hexagonal Ni2SnTe2 in P6_3/mmc by r2SCAN+D3(BJ) → volume of the unit cell (Z = 2) 204.0 Å³